First-principles data

Ta2Mo2S3Te5 (P3m1) / DFT-LDA / magnetic moment 0.00 μB per formula unit